Calculated properties

compound  space group  theory  computed VBM–CBM gap [eV]
BaFe4Sb2O12  I4/m, no. 87  HSE  3.57
Fe3AlSi2  P4/mmm  HISS  0.00